DFT results

HfPt8 in I4/mmm by r²SCAN-L → cell volume V 287.9 Å³, number of atoms in the cell 18
Sr3ReH7 in P63/mmc by DFT (PBEsol) → unit cell volume (Z = 2) 329.2 Å³
Hf2CO in R-3m by MACE-MPA-0 (machine-learned potential) → conventional cell volume (hexagonal axes, 12 atoms) 146.3 Å³, volume per atom 12.19 Å³
AgCu3Ni2Sn2 in Amm2 by DFT (PBEsol) → unit cell volume (Z = 2) 224.7 Å³, volume per atom 14.05 Å³
TeAsBr in P3m1 by HSE06+D3 → unit cell volume (Z = 1) 85.12 Å³, volume per atom 28.37 Å³
WMo3N4 in Fmm2 by DFT (PBEsol) → cell volume V 319.0 Å³, number of formula units Z 4
Sr2Hf2Pb2As in Cc by AM05 → unit cell volume (Z = 4) 780.4 Å³, volume per atom 27.87 Å³
Fe2Co3Zn in Cmmm by r2SCAN meta-GGA → unit cell volume 138.4 Å³, number of formula units Z 2